{"formula": "Mn4LaSrO7", "sg": "P2_1, monoclinic", "xc": "PBE+U", "cell volume [Å³]": 391.3, "number of formula units Z": 2, "volume per atom [Å³]": 15.05}
{"formula": "Sn3GaSc5", "sg": "P6_3/mcm, hexagonal", "xc": "r2SCAN meta-GGA", "cell volume [Å³]": 396.0, "number of formula units Z": 2, "volume per atom [Å³]": 22.00}